DFT results

## CaCu₂O₄ in I4₁/a
Boltzmann equation in the hybrid HSE06 results
coherence (tunnelling) conductivity normalised to total κL at 300 K (HSE06 + BTE): 2.40 %
ratio of κL along the most conductive direction to that along the least conductive at 300 K (Boltzmann transport, HSE06): 1.46
smallest eigenvalue of κ_lat (HSE06, phonon BTE, T = 300 K): 12.82 W/m·K
mean phonon Γ/ω (HSE06, 300 K): 1.0 %
average lattice thermal conductivity at 300 K (HSE06): 14.79 W/m·K

## Lu₂ZrO₅ in Cmcm
Boltzmann equation in the hybrid HSE06 results
coherence (tunnelling) conductivity normalised to total κL at 300 K (HSE06 + BTE): 2.00 %
ratio of κL along the most conductive direction to that along the least conductive at 300 K (Boltzmann transport, HSE06): 1.56
smallest principal value of the lattice thermal conductivity tensor at 300 K (HSE06): 9.09 W/m·K
mean relative phonon linewidth at 300 K (BTE, HSE06): 1.70 %
mean phonon thermal conductivity at 300 K from Boltzmann transport with the HSE06 hybrid functional: 12.05 W/m·K

## kilchoanite (tricalcium disilicate)
Boltzmann equation in the hybrid HSE06 results
coherence (tunnelling) conductivity normalised to total κL at 300 K (HSE06 + BTE): 25.76 %
mean relative phonon linewidth at 300 K (BTE, HSE06): 2.17 %
average lattice thermal conductivity at 300 K (HSE06): 2.21 W/m·K

## SrGaN in P4/nmm
Boltzmann equation in the hybrid HSE06 results
coherence (tunnelling) conductivity normalised to total κL at 300 K (HSE06 + BTE): 3.80 %
mean phonon Γ/ω (HSE06, 300 K): 2.6 %

## Cu₃ScO₆ in Cmmm
Boltzmann equation in the hybrid HSE06 results
coherence (tunnelling) conductivity normalised to total κL at 300 K (HSE06 + BTE): 4.46 %
mean relative phonon linewidth at 300 K (BTE, HSE06): 5.47 %

## ringwoodite (magnesium orthosilicate)
Boltzmann equation in the hybrid HSE06 results
coherence (tunnelling) conductivity normalised to total κL at 300 K (HSE06 + BTE): 2.14 %
ratio of κL along the most conductive direction to that along the least conductive at 300 K (Boltzmann transport, HSE06): 1.00
smallest principal value of the lattice thermal conductivity tensor at 300 K (HSE06): 30.3 W/m·K
mean relative phonon linewidth at 300 K (BTE, HSE06): 0.87 %
mean phonon thermal conductivity at 300 K from Boltzmann transport with the HSE06 hybrid functional: 30.25 W/m·K
expt.: Mg2SiO4 (forsterite, Pnma): thermal conductivity = 5.15 W/(m K) (295 K)